When hexagonal Sn₆Fe₆Hf in #191 is calculated with mBEEF (remark: not the ground state), the total magnetic moment per formula unit is 14.64 μB.
When tetragonal Mn₂NbHf in #123 is calculated with PBEsol, the total magnetic moment per formula unit is 0.44 μB.
We ran HSE06 on trigonal Bi₂LuLi₃ in #164 and found that its total magnetic moment per formula unit is 0.00 μB.
When CdTeSe in P213 is calculated with r2SCAN+rVV10, the total magnetic moment per formula unit is 0.00 μB.